Calculated properties

At the DD-RSH-CAM level, BaTm2O4 (Pnma) (remark: 4f levels left out) shows a theoretical Eg^dir − Eg (DD-RSH-CAM) of 0.00 eV.